According to r2SCAN meta-GGA, trigonal strontium zinc niobate (P-3m1, No. 164) has a cell volume V (Z = 1) of 194.1 Å³ and a volume per atom of 12.94 Å³. According to r2SCAN meta-GGA, PtGaO4 (I41md) has a unit cell volume of 250.8 Å³ and a number of formula units Z of 4.